Calculated properties

| formula | space group | method | result |
|---|---|---|---|
| Hf4Zr3ScAl12 | P1, No. 1 | DFT (PBEsol) | unit cell volume (Z = 1) 361.6 Å³ |
| PbSi5CGe5 | P3m1, No. 156 | r2SCAN meta-GGA | cell volume 250.4 Å³; number of atoms in the cell 12 |
| Ge4WZrO8 | P2/m | DFT (PBEsol) | unit-cell volume 192.3 Å³; number of atoms in the cell 14 |
| cubic perovskite CsHgF3 | Pm-3m, No. 221 | PBE0 | unit cell volume 97.95 Å³; number of formula units Z 1; volume per atom 19.59 Å³ |
| Ag3Au3In | Cm, No. 8 | r2SCAN meta-GGA | conventional cell volume 251.4 Å³; number of atoms in the cell 14 |
| Ti6ReMoNi4 | I4/mmm, No. 139 | SOGGA | unit cell volume 328.1 Å³; number of atoms in the cell 24; volume per atom 13.67 Å³ |
| Cs2TeSe2 | Cmc21 | DFT (PBE) | unit cell volume (20 atoms) 823.7 Å³ |
| CaCdAgIn | F-43m, No. 216 | MS1 | volume of the unit cell (Z = 4) 362.7 Å³ |